When Au<sub>2</sub>SnSb<sub>2</sub> [C2/m] is calculated with GGA-PBEsol, the volume is 23 Å³/atom.